Simulation summary

crystal  space group  method  result
ZrCoAl3  No. 62  r2SCAN  interband ε2 (0.5 eV) 58; interband ε2 (0.75 eV) 35; interband ε2 (1 eV) 24; interband ε2 (1.25 eV) 17; interband ε2 (1.5 eV) 18; interband ε2 (2 eV) 16
TlCr2Se4  No. 10  r2SCAN+rVV10  magnetisation 0.35 T; spin polarisation at Fermi level 42 %